{"compound": "2H-SiC", "space_group": "P63mc", "system": "+1% biaxial strain in the (0001) plane", "method": "GFN1-xTB (tight binding)", "strain energy per atom [meV per atom]": 3.401, "average in-plane stress (σxx + σyy)/2 (tensile > 0) [GPa]": 4.731}